{"formula": "BaTiTeO6", "sg": "P312", "xc": "r2SCAN meta-GGA", "vibrational entropy (50 K) [J/(mol K)]": 18.9, "vibrational entropy (100 K) [J/(mol K)]": 54.0, "vibrational entropy (200 K) [J/(mol K)]": 123.3, "vibrational entropy (298 K) [J/(mol K)]": 183.6, "vibrational entropy (600 K) [J/(mol K)]": 315.9, "vibrational entropy (1000 K) [J/(mol K)]": 424.8}